costibite CoSbS (Pmn21); r2SCAN+rVV10; unit-cell volume: 101.0 Å³; number of atoms in the cell: 6
PbHg₄Te₅ (#166); PET-OMat-S (machine-learned potential); unit-cell volume (hexagonal axes): 909.3 Å³; number of atoms in the cell: 30; volume per atom: 30.31 Å³
cubic VPbO₃; r2SCAN; unit-cell volume (Z = 1): 58.15 Å³
InNiHo (#189); r2SCAN; unit-cell volume (9 atoms): 176.3 Å³
PbP (#166); LDA; unit-cell volume (hexagonal axes): 325.0 Å³; number of atoms in the cell: 12
Ag2ZnGeS4 (Pc); r2SCAN; unit-cell volume: 344.6 Å³; number of atoms in the cell: 16
AlMn₂Ge (#123); r2SCAN; unit-cell volume (4 atoms): 58.16 Å³
DyIrSi3 (I4mm); PBEsol+U; unit-cell volume: 167.8 Å³; number of atoms in the cell: 10
OsSr₂O₆ (#147); SevenNet-l3i5+D3(BJ) (machine-learned potential); unit-cell volume (9 atoms): 116.9 Å³
Cd₂RbCsP₂ (#99); r2SCAN; unit-cell volume: 174.1 Å³; number of formula units Z: 1
GaBaGeH (#156); PBEsol; unit-cell volume: 81.77 Å³; number of atoms in the cell: 4
UCa₃O₆ (#14); r2SCAN; unit-cell volume: 282.4 Å³; number of formula units Z: 2
ZnThN2 (R-3m); r2SCAN+rVV10; unit-cell volume (hexagonal axes, Z = 3): 217.2 Å³
Zn2SSe (Pmn21); r2SCAN; unit-cell volume: 337.4 Å³; number of formula units Z: 4
Tl₃Pd₁₃ (#25); r2SCAN; unit-cell volume: 517.1 Å³; number of atoms in the cell: 32
TaMn₂CoO₆ (#1); r2SCAN; unit-cell volume: 109.5 Å³; number of formula units Z: 1
Ba₃SiSeS₃O (#160); r2SCAN; unit-cell volume (hexagonal axes, Z = 3): 779.7 Å³
CsC₂O₂ (#12); PBEsol; unit-cell volume: 374.0 Å³; number of atoms in the cell: 20; volume per atom: 18.70 Å³
Fe₂LiF₆ (#136); PBE; unit-cell volume: 206.6 Å³; number of atoms in the cell: 18; volume per atom: 11.48 Å³
InAu (#123); r2SCAN; unit-cell volume: 41.14 Å³; number of atoms in the cell: 2
La2CdTiO6 (Fm-3m); PBEsol; unit-cell volume (40 atoms): 525.5 Å³; volume per atom: 13.14 Å³
BiBa₄P₃O₁₀ (#1); PBEsol; unit-cell volume (Z = 1): 309.9 Å³
BiIn (#129); PET-OMat-S (machine-learned potential); unit-cell volume (4 atoms): 125.7 Å³
ScPdBe (Pnma); r2SCAN; unit-cell volume (12 atoms): 181.0 Å³; volume per atom: 15.08 Å³